r2SCAN with HSE06 band edges run on TaLi7O6 in No. 146, Er on the Li site, 3a position (0, 0, 0), optimal growth conditions for forming this defect (remark: further charges may be stable) finished: defect formation energy of the +2 charge state for E_F at the valence band edge = -6.41 eV, defect formation energy of the +1 charge state for E_F at the valence band edge = -1.54 eV, defect formation energy of the 0 charge state for E_F at the valence band edge = 3.72 eV
r2SCAN with HSE06 band edges run on TiO2-II, Si on the Ti site, optimal growth conditions for forming the defect finished: defect formation energy of the +2 charge state for E_F at the valence band edge = -0.13 eV, defect formation energy of the +1 charge state for E_F at the valence band edge = 0.28 eV, defect formation energy of the 0 charge state for E_F at the valence band edge = 1.04 eV
r2SCAN with HSE06 band edges run on AlMnSi in No. 107, Mn vacancy, optimal growth conditions for forming the defect (remark: further charges may be stable) finished: defect formation energy of the -1 charge state for E_F at the valence band edge = 2.78 eV
r2SCAN with HSE06 band edges run on AgGeSiP3 in No. 8, Al on the Si site, optimal growth conditions for forming the defect finished: defect formation energy of the 0 charge state for E_F at the valence band edge = 0.07 eV, defect formation energy of the -1 charge state for E_F at the valence band edge = 0.12 eV
r2SCAN with HSE06 band edges run on NbMg2LaN4 in No. 31, Zr on the La site, optimal growth conditions for forming the defect (remark: further charges may be stable) finished: defect formation energy of the +1 charge state for E_F at the valence band edge = -1.15 eV, defect formation energy of the 0 charge state for E_F at the valence band edge = 1.75 eV
r2SCAN with HSE06 band edges run on MgCu2SiSe2S2 in No. 42, Si vacancy, optimal growth conditions for forming the defect finished: defect formation energy of the -4 charge state for E_F at the valence band edge = 9.79 eV
r2SCAN with HSE06 band edges run on Al14Mg3O24 in No. 8, Mg vacancy, 2a position (0.51, 0, 0.76), optimal growth conditions for forming this defect finished: defect formation energy of the +2 charge state for E_F at the valence band edge = 3.20 eV, defect formation energy of the +1 charge state for E_F at the valence band edge = 4.07 eV, defect formation energy of the 0 charge state for E_F at the valence band edge = 4.62 eV, defect formation energy of the -1 charge state for E_F at the valence band edge = 5.07 eV, defect formation energy of the -2 charge state for E_F at the valence band edge = 7.14 eV
r2SCAN with HSE06 band edges run on Ba4PtTi2O10 in Cmce, interstitial O, in the growth that favours it most (remark: further charges may be stable) finished: defect formation energy of the 0 charge state for E_F at the valence band edge = 1.65 eV, defect formation energy of the -1 charge state for E_F at the valence band edge = 4.01 eV, defect formation energy of the -2 charge state for E_F at the valence band edge = 5.95 eV
r2SCAN with HSE06 band edges run on GaLa3O6 in No. 36, Si on the Ga site, optimal growth conditions for forming the defect (remark: further charges may be stable) finished: defect formation energy of the +1 charge state for E_F at the valence band edge = -3.34 eV
r2SCAN with HSE06 band edges run on SrB2S4 in P21/c, Be on B's site, site 4e at 0.47 0.58 0.57, in the growth that favours it most (remark: further charges may be stable) finished: defect formation energy of the +1 charge state for E_F at the valence band edge = 1.15 eV, defect formation energy of the 0 charge state for E_F at the valence band edge = 1.04 eV, defect formation energy of the -1 charge state for E_F at the valence band edge = 1.73 eV
r2SCAN with HSE06 band edges run on Cu3GaAl2Se6 in C2, interstitial H, in the growth that favours it most finished: defect formation energy of the +1 charge state for E_F at the valence band edge = 1.09 eV, defect formation energy of the -1 charge state for E_F at the valence band edge = 3.06 eV
r2SCAN+rVV10 with HSE06 band edges run on C19H20O in No. 36, Cl on the O site, reservoirs: phases into which the host would decompose finished: defect formation energy of the 0 charge state for E_F at the valence band edge = 1.41 eV, defect formation energy of the -1 charge state for E_F at the valence band edge = 5.59 eV
r2SCAN+rVV10 with HSE06 band edges run on alpha-SnSe in No. 62, Sn self-interstitial, optimal growth conditions for forming the defect (remark: further charges may be stable) finished: defect formation energy of the +4 charge state for E_F at the valence band edge = 1.03 eV, defect formation energy of the +3 charge state for E_F at the valence band edge = 1.10 eV, defect formation energy of the +2 charge state for E_F at the valence band edge = 1.28 eV, defect formation energy of the +1 charge state for E_F at the valence band edge = 2.16 eV
r2SCAN with HSE06 band edges run on parawollastonite (CaSiO3) in No. 14, Ca vacancy, 4e site at (0.03, 0.12, 0.25), most favorable growth conditions for the defect finished: defect formation energy of the +2 charge state for E_F at the valence band edge = 2.51 eV, defect formation energy of the +1 charge state for E_F at the valence band edge = 3.34 eV, defect formation energy of the -1 charge state for E_F at the valence band edge = 5.66 eV, defect formation energy of the -2 charge state for E_F at the valence band edge = 8.18 eV
r2SCAN with HSE06 band edges run on Ga3ZnON3 in No. 1, Mn on the Zn site, Wyckoff 1a, (x, y, z) = (0.49, 0.5, 0.5), μ_i fixed by the compound's decomposition products finished: defect formation energy of the +3 charge state for E_F at the valence band edge = -1.44 eV, defect formation energy of the +2 charge state for E_F at the valence band edge = -1.68 eV, defect formation energy of the 0 charge state for E_F at the valence band edge = 0.36 eV
r2SCAN with HSE06 band edges run on Bi14O36Se5 in No. 5, Pb on the Bi site, 4c site at fractional coordinates (0.24, 0, 0.82), chemical potentials from the compound's predicted decomposition products (remark: further charges may be stable) finished: defect formation energy of the -1 charge state for E_F at the valence band edge = 2.34 eV